The (101) facet of SrNi$_{2}$Si$_{2}$ [I4/mmm, #139] (3.7 Å thick film) was studied in PBEsol+DMFT, where its largest lasting magnetic moment of any d shell in the paramagnetic regime equals 0.041 Bohr magnetons, its maximum short-time (τ = 0) d-shell moment equals 0.957 Bohr magnetons and its quasiparticle mass enhancement 1/Z equals 1.085.
MnP-type PdSi [Pnma] was studied in PBEsol+DMFT, where its largest lasting magnetic moment of any d shell in the paramagnetic regime equals 0.000 Bohr magnetons, its maximum short-time (τ = 0) d-shell moment equals 0.780 Bohr magnetons and its quasiparticle mass enhancement 1/Z equals 1.013.
Within PBEsol+DMFT, Pd$_{4}$Co$_{3}$CuO$_{8}$ [R-3m, #166] is found to have a largest lasting magnetic moment of any d shell in the paramagnetic regime of 1.756 Bohr magnetons and a maximum short-time (τ = 0) d-shell moment of 1.824 Bohr magnetons.
AlMoSiN [P6$_{3}$mc, #186] was studied in PBEsol+DMFT, where its largest lasting magnetic moment of any d shell in the paramagnetic regime equals 0.141 Bohr magnetons, its maximum short-time (τ = 0) d-shell moment equals 1.727 Bohr magnetons and its quasiparticle mass enhancement 1/Z equals 1.113.
La$_{2}$Ni$_{2}$GeP [P-6m2, #187] was studied in PBEsol+DMFT, where its largest lasting magnetic moment of any d shell in the paramagnetic regime equals 0.074 Bohr magnetons, its maximum short-time (τ = 0) d-shell moment equals 1.007 Bohr magnetons and its quasiparticle mass enhancement 1/Z equals 1.204.
Within PBEsol+DMFT, a neutral Co monovacancy (VCo) in Mn$_{2}$CoAl$_{3}$ [P4/mmm, #123] (supercell of 24 atoms) is found to have a largest lasting magnetic moment of any d shell in the paramagnetic regime of 2.596 Bohr magnetons and a maximum short-time (τ = 0) d-shell moment of 2.989 Bohr magnetons.
Within PBEsol+DMFT, a 2D form of Mn$_{2}$SnS$_{6}$ [C2/m, #12] (1-layer) is found to have a largest lasting magnetic moment of any d shell in the paramagnetic regime of 3.218 Bohr magnetons and a maximum short-time (τ = 0) d-shell moment of 3.443 Bohr magnetons.
Co$_{5}$Al$_{4}$Ge [P4/mmm, #123] (uniaxial strain ε = -0.5% along [001]) was studied in PBEsol+DMFT, where its largest lasting magnetic moment of any d shell in the paramagnetic regime equals 0.280 Bohr magnetons, its maximum short-time (τ = 0) d-shell moment equals 1.340 Bohr magnetons and its quasiparticle mass enhancement 1/Z equals 1.480.
Within PBEsol+DMFT, W$_{2}$Co$_{3}$Cu [R-3m, #166] is found to have a largest lasting magnetic moment of any d shell in the paramagnetic regime of 0.341 Bohr magnetons, a maximum short-time (τ = 0) d-shell moment of 1.500 Bohr magnetons and a quasiparticle mass enhancement 1/Z of 1.397.
Ta$_{4}$CrMn [P4/mmm, #123] was studied in PBEsol+DMFT, where its largest lasting magnetic moment of any d shell in the paramagnetic regime equals 0.273 Bohr magnetons, its maximum short-time (τ = 0) d-shell moment equals 1.849 Bohr magnetons and its quasiparticle mass enhancement 1/Z equals 1.151.
Within PBEsol+DMFT, WTi [P4$_{2}$/mmc, #131] is found to have a largest lasting magnetic moment of any d shell in the paramagnetic regime of 0.129 Bohr magnetons, a maximum short-time (τ = 0) d-shell moment of 1.618 Bohr magnetons and a quasiparticle mass enhancement 1/Z of 1.112.
MnNi$_{2}$Al$_{3}$ [P4/mmm, #123] was studied in PBEsol+DMFT, where its largest lasting magnetic moment of any d shell in the paramagnetic regime equals 2.538 Bohr magnetons and its maximum short-time (τ = 0) d-shell moment equals 2.954 Bohr magnetons.
Within PBEsol+DMFT, Cr4Al11 [P-1] (at 8 GPa) (remark: doubtful: the cells may differ in a second way, such as a distortion that only some of them made, so their differences needn't come from the stated change) is found to have a largest lasting magnetic moment of any d shell in the paramagnetic regime of 0.502 Bohr magnetons and a maximum short-time (τ = 0) d-shell moment of 2.023 Bohr magnetons.
Au at the Pd position (AuPd) in Rh$_{2}$PdAl$_{3}$ [P4/mmm, #123] (substitution level 1/4) was studied in PBEsol+DMFT, where its largest lasting magnetic moment of any d shell in the paramagnetic regime equals 0.043 Bohr magnetons and its maximum short-time (τ = 0) d-shell moment equals 1.113 Bohr magnetons.
Within PBEsol+DMFT, Ba$_{2}$NiP$_{2}$ [I4/mmm, #139] is found to have a largest lasting magnetic moment of any d shell in the paramagnetic regime of 1.028 Bohr magnetons and a maximum short-time (τ = 0) d-shell moment of 1.149 Bohr magnetons.
Mg$_{2}$Fe$_{3}$Al [R-3m, #166] was studied in PBEsol+DMFT, where its largest lasting magnetic moment of any d shell in the paramagnetic regime equals 1.462 Bohr magnetons, its maximum short-time (τ = 0) d-shell moment equals 2.155 Bohr magnetons and its quasiparticle mass enhancement 1/Z equals 3.575.
Within PBEsol+DMFT, LaNiO$_{3}$ [Imma, #74] (under biaxial strain of -4.5% in the (001) plane, other dimensions fixed) is found to have a largest lasting magnetic moment of any d shell in the paramagnetic regime of 0.444 Bohr magnetons, a maximum short-time (τ = 0) d-shell moment of 1.304 Bohr magnetons and a quasiparticle mass enhancement 1/Z of 2.305.
Within PBEsol+DMFT, V4CrCN4 [I4mm] (on the lattice of Ti4CrCN4) is found to have a largest lasting magnetic moment of any d shell in the paramagnetic regime of 2.383 Bohr magnetons and a maximum short-time (τ = 0) d-shell moment of 2.771 Bohr magnetons.
D022 NbAl3 [I4/mmm] (-1% biaxial strain in the (110) plane) was studied in PBEsol+DMFT, where its largest lasting magnetic moment of any d shell in the paramagnetic regime equals 0.071 Bohr magnetons, its maximum short-time (τ = 0) d-shell moment equals 1.697 Bohr magnetons and its quasiparticle mass enhancement 1/Z equals 1.089.
PtCo2Ni2Al5 [R3m] was studied in PBEsol+DMFT, where its largest lasting magnetic moment of any d shell in the paramagnetic regime equals 0.376 Bohr magnetons, its maximum short-time (τ = 0) d-shell moment equals 1.355 Bohr magnetons and its quasiparticle mass enhancement 1/Z equals 1.483.
SrCu$_{2}$O$_{3}$ [Cmmm, #65] (uniaxial strain ε = +3% along [001]) was studied in PBEsol+DMFT, where its largest lasting magnetic moment of any d shell in the paramagnetic regime equals 0.793 Bohr magnetons and its maximum short-time (τ = 0) d-shell moment equals 0.920 Bohr magnetons.
Within PBEsol+DMFT, CrHfWN3 [P3m1] (on the lattice of CrTiWN3) is found to have a largest lasting magnetic moment of any d shell in the paramagnetic regime of 0.523 Bohr magnetons, a maximum short-time (τ = 0) d-shell moment of 1.947 Bohr magnetons and a quasiparticle mass enhancement 1/Z of 1.411.
Fe$_{3}$Co$_{2}$Al$_{3}$ [R3m, #160] (at 3 gigapascals) was studied in PBEsol+DMFT, where its largest lasting magnetic moment of any d shell in the paramagnetic regime equals 2.251 Bohr magnetons and its maximum short-time (τ = 0) d-shell moment equals 2.562 Bohr magnetons.
Within PBEsol+DMFT, Pt substituting for Ir in Ti2CrIr [P4/mmm] (1 in 8) is found to have a largest lasting magnetic moment of any d shell in the paramagnetic regime of 0.691 Bohr magnetons and a maximum short-time (τ = 0) d-shell moment of 2.115 Bohr magnetons.